First-principles data

At the DFT (r2SCAN) level, LiAgO2 (space group C2/m) shows a unit cell volume (8 atoms) of 86.08 Å³ and a volume per atom of 10.76 Å³.

At the r2SCAN+rVV10 level, WP₄O₁₃ (space group P1̄, #2) shows a unit cell volume of 452.5 Å³ and a number of atoms in the cell of 36.

At the DFT (PBEsol) level, NdN (space group Fm3̄m, #225) shows a unit cell volume of 133.4 Å³ and a number of atoms in the cell of 8.

According to DFT (r2SCAN), GdMgRuB6 (space group Pbam) has a unit cell volume (36 atoms) of 359.3 Å³ and a volume per atom of 9.980 Å³.

At the DFT (LDA) level, In₂BNAs₂ (space group Cm, #8) shows a unit cell volume (Z = 2) of 217.9 Å³.

According to DFT (r2SCAN), SnCuF₆ (space group P1̄, #2) has a unit cell volume of 105.0 Å³ and a number of atoms in the cell of 8.

According to DFT (r2SCAN), Sc3Ga2B4Al3N12 (space group P3) has a unit cell volume of 235.7 Å³ and a number of formula units Z of 1.

According to GAM, Sb₂Ga₂O₄SeS (space group I4mm, #107) has a unit cell volume (Z = 2) of 343.1 Å³.

According to r2SCAN+U, Fe9O10 (space group P-1) has a unit cell volume of 204.4 Å³ and a number of formula units Z of 1.

At the r2SCAN+rVV10 level, TaTiNb2Zn12 (space group I4/mmm) shows a unit cell volume (Z = 2) of 466.5 Å³ and a volume per atom of 14.58 Å³.

At the DFT (r2SCAN) level, Be₄Cu₃Ni (space group Im3̄m, #229) shows a unit cell volume of 149.4 Å³ and a number of formula units Z of 2.

According to DFT (r2SCAN), SnIn₂ZnN₄ (space group I4̄2m, #121) has a unit cell volume (Z = 2) of 232.5 Å³.

According to DFT (r2SCAN), Sr2RhAu (space group P21/m) has a unit cell volume (Z = 2) of 219.2 Å³.

According to GFN1-xTB (tight binding), SiGe (space group I4̄m2, #119) has a unit cell volume of 276.6 Å³ and a number of atoms in the cell of 12.

At the DFT (PBEsol) level, PdTcO₄ (space group P2₁/c, #14) shows a unit cell volume of 129.1 Å³, a number of atoms in the cell of 12 and a volume per atom of 10.76 Å³.

According to DFT (r2SCAN), PbCdAs₂ (space group Aem2, #39) has a unit cell volume (Z = 8) of 964.3 Å³.

At the r2SCAN+rVV10 level, Cu2MnSnSSe3 (space group Cm) shows a unit cell volume of 359.4 Å³ and a number of atoms in the cell of 16.

At the SevenNet-l3i5 (machine-learned potential) level, Zr₂La₂S₇ (space group Fd3̄m, #227) shows a unit cell volume (88 atoms) of 2219 Å³.

According to PW91, K2NiF4-type ZrBa₂O₄ has a unit cell volume of 242.0 Å³ and a number of atoms in the cell of 14.

At the PET-OMAD-S (machine-learned potential) level, SrPd2SnP (space group I4mm) shows a unit cell volume of 200.9 Å³ and a number of formula units Z of 2.

According to MACE-MPA-0 (machine-learned potential), Ti₂CN (space group Cmmm, #65) has a unit cell volume of 314.5 Å³ and a number of formula units Z of 8.

According to DFT (r2SCAN), AgMg2InTe4 (space group P-42m) has a unit cell volume (Z = 1) of 271.4 Å³ and a volume per atom of 33.92 Å³.

At the rSCAN level, GeHfO4 (space group Cmmm) shows a unit cell volume (12 atoms) of 131.3 Å³.

According to SCAN, chalcopyrite SnZnP₂ has a unit cell volume (Z = 4) of 358.7 Å³ and a volume per atom of 22.42 Å³.